trigonal CdZnSe2 (space group No. 156)
functional: Stillinger-Weber (force field)
volume of the unit cell: 100.3 Å³
number of formula units Z: 1

orthorhombic AlSiP3 (space group No. 62)
functional: SOGGA
unit cell volume: 345.0 Å³
number of formula units Z: 4